First-principles data

YBiO3 (space group R3c), O vacancy; the study of a defect (r²SCAN, against HSE06's band edges); mid-gap formation energy of an O vacancy at the oxygen-poor limit 1.70 eV
β-dibarium titanate, missing oxygen atom (VO); the study of a defect (r²SCAN, against HSE06's band edges); mid-gap formation energy of an O vacancy at the oxygen-poor limit -0.97 eV